DFT results

At the r²SCAN level, La2PtAu (Amm2) shows a CIELAB lightness of 72, a colour parameter a* of 11, a color parameter b* of 7 and a chroma in the CIE L*a*b* colour space of 13.

At the PBEsol level, Cu8FeCo (Cmmm) shows an E_f of 0.1 eV/atom.

According to r²SCAN+U, MgMnTeO6 (P-31c) has an O c-axis RMS displacement at 298 K of 0.074 Å and an rms vibrational amplitude of oxygen in a direction perpendicular to c at 298 K of 0.070 Å.

According to PBEsol, Ta4NbWC3 (P3m1) has a room-temperature resistivity of 17 micro-ohm cm.

According to r²SCAN, Tl4PI (R-3m) (on the lattice of Cs4PI) has a softest optical mode frequency at q = 0 (negative if unstable) of -89.71 cm⁻¹.

At the r²SCAN level, K2SiO2(NH2)2 (P2_1/c) shows an electron–LO-phonon coupling constant αe of 3.21, an e⁻ polaron binding energy of 141 meV, a polaron mass for electrons of 0.95 m_0 and an effective LO phonon energy ħω_LO of 42 meV.

According to r²SCANh, MgGeZnSe3 (P3m1) (at 1 GPa) has a calculated Eg of 0.6 eV.

According to r²SCAN+U, V5O4(BO3)2 (P2_12_12) has a modulus of elasticity in shear of 61.7 GPa, a Young's modulus of elasticity of 163 GPa, a Poisson's ratio of 0.32, a ρ of 4.19 g/cm³, a bulk modulus −V(∂P/∂V) of 148 GPa and a universal anisotropy index (5G_V/GR + KV/KR − 6) of 1.4.